Calculations on Ca6RuN5 (Cmcm) with r²SCAN yield a net spin moment of 0.00 μB/atom. With r²SCAN, we obtain for RbNaDy2O4 (R-3m) (remark: 4f moments left out) a net spin moment of 0.00 μB/atom. Calculations on CsAg3Te3 (C2/m) with r²SCAN yield a net spin moment of 0.00 μB/atom. With r²SCAN, we obtain for Mn3Fe3PdNi (C2/m) a net spin moment of 2.45 μB/atom.